AgBiCr2O8 (I-4), Ag vacancy, in equilibrium with the phases into which the crystal would decompose / r²SCAN with HSE06 band edges (remark: further charges may be stable; By its imaginary polar vibration the perfect crystal would distort at 0 K, and these numbers are for the undistorted form) / defect formation enthalpy with the Fermi energy at midgap 1.23 eV
Hf2Pt4Sb4Zr (I-42m), Hf monovacancy (V_Hf), at the defect's most favorable μ limit / r²SCAN with HSE06 band edges / defect formation enthalpy with the Fermi energy at midgap 2.22 eV
N3Sc2Y (P-3m1), Co dopant on a Sc site (Co_Sc), at the defect's most favorable μ limit / r²SCAN with HSE06 band edges / defect formation enthalpy with the Fermi energy at midgap 2.79 eV
C9H7AgN2 (P21), S dopant on a N site (S_N), Wyckoff 2a, (x, y, z) = (0.02, 0.51, 0.29), μi fixed by the compound's decomposition products / r²SCAN+rVV10 with HSE06 band edges / defect formation enthalpy with the Fermi energy at midgap 2.25 eV